DFT results

* FeAl5 (P-62m, no. 189): PBEsol volume 14 Å³ per atom
* C2H12Cl6N6Sn (C2/c): r2SCAN+rVV10 nearest neighbours (N–H) 1.01 Å, nearest neighbours (C–N) 1.33 Å, nearest neighbours (H–Cl) 2.38 Å, nearest neighbours (Sn–Cl) 2.45 Å